Simulation summary

[DFT-r2SCAN] RbPdCr₂O₈ (#147): unit-cell volume = 181.7 Å³, number of formula units Z = 1
[DFT-r2SCAN] TlSc₅S₈ (#12): volume of the conventional unit cell (Z = 2) = 630.6 Å³, volume per atom = 22.52 Å³
[r2SCAN+D3(BJ)] BaCaZr₂O₆ (#123): unit cell volume (10 atoms) = 142.6 Å³
[DFT-PBEsol] Ca₄ZnSe₅ (#166): unit cell volume (hexagonal axes) = 715.6 Å³, number of formula units Z = 3
[DFT-PBEsol] TaRhPb (#216): unit cell volume (12 atoms) = 238.7 Å³, volume per atom = 19.89 Å³
[DFT-HSE06] palmierite (K₂PbS₂O₈): conventional cell volume (hexagonal axes) = 560.7 Å³, number of atoms in the cell = 39
[DFT-r2SCAN] NaAg₃ZrSe₄ (#215): unit cell volume = 251.8 Å³, number of atoms in the cell = 9
[BEEF-vdW] HfNbSe₃Te (#6): volume of the unit cell (Z = 2) = 315.3 Å³
[DFT-r2SCAN] Ag₃NO₃Se (#161): cell volume (hexagonal axes, Z = 6) = 716.0 Å³
[DFT-r2SCAN] ThCr2B6 (Immm): conventional cell volume (18 atoms) = 169.9 Å³
[DFT-r2SCAN] La₂MgRh₅B₂ (#127): conventional cell volume = 314.0 Å³, number of atoms in the cell = 20
[MACE-MPA-0 (machine-learned potential)] HfVN₂ (#123): volume of the conventional unit cell (Z = 1) = 41.93 Å³, volume per atom = 10.48 Å³
[DFT-PBEsol] TiMnSb (#194): conventional cell volume (Z = 2) = 95.56 Å³
[r2SCAN+rVV10] Mg3TeSe2 (Cc): cell volume = 679.0 Å³, number of formula units Z = 4
[r2SCAN+rVV10] LaTiSb₃ (#57): unit cell volume = 531.4 Å³, number of formula units Z = 4, volume per atom = 26.57 Å³
[PET-OMat-S (machine-learned potential)] Sr₂Ru₂NiIrAs₄ (#21): cell volume V (20 atoms) = 400.6 Å³, volume per atom = 20.03 Å³
[SevenNet-l3i5 (machine-learned potential)] HfZr₂Nb₂N₅ (#107): cell volume V (Z = 2) = 233.2 Å³
[DFT-PBE] FePtNi2 (P4mm): volume of the unit cell = 49.94 Å³, number of formula units Z = 1
[PET-OMat-S (machine-learned potential)] LaGa₆ (#125): unit cell volume = 291.4 Å³, number of atoms in the cell = 14
[GFN1-xTB (tight binding)] InN: unit cell volume = 69.65 Å³, number of atoms in the cell = 4, volume per atom = 17.41 Å³
[rigid-ion Morse (force field)] BaSrO₂ (#166): cell volume (hexagonal axes) = 225.6 Å³, number of atoms in the cell = 12
[DFT-r2SCAN] Co₄PtGe (#38): unit cell volume = 145.4 Å³, number of formula units Z = 2, volume per atom = 12.12 Å³
[DFT-PBEsol] TaPt (#123): volume of the unit cell (2 atoms) = 31.75 Å³, volume per atom = 15.87 Å³
[PET-OMAD-S (machine-learned potential)] Ti₂W₃ (#12): unit cell volume = 156.2 Å³, number of formula units Z = 2
[MACE-MPA-0 (machine-learned potential)] Li₃NpS₄ (#69): cell volume (64 atoms) = 1196 Å³
[MACE-MPA-0 (machine-learned potential)] BaBeTe₂ (#166): cell volume (hexagonal axes) = 356.4 Å³, number of formula units Z = 3
[DFT-r2SCAN] MgNb₂Ru₅B₂ (#127): unit cell volume (Z = 2) = 259.8 Å³, volume per atom = 12.99 Å³
[DFT-r2SCAN] Au₃Cu (#166): volume of the conventional unit cell (hexagonal axes, Z = 3) = 194.9 Å³, volume per atom = 16.24 Å³
[HSEsol] TlDy₁₅O₂₃(O₂) (#1): unit cell volume (Z = 1) = 587.5 Å³, volume per atom = 14.33 Å³
[DFT-PBE] KTiBi (P4/nmm): conventional cell volume (6 atoms) = 191.1 Å³
[DFT-r2SCAN] VFeSb (#194) (remark: doubtful: the cells may differ in a second way, such as a distortion that only some of them made, so their differences needn't come from the stated change): volume of the conventional unit cell = 90.64 Å³, number of formula units Z = 2, volume per atom = 15.11 Å³
[SevenNet-l3i5 (machine-learned potential)] HfZrNi₂ (#38): volume of the conventional unit cell = 132.1 Å³, number of formula units Z = 2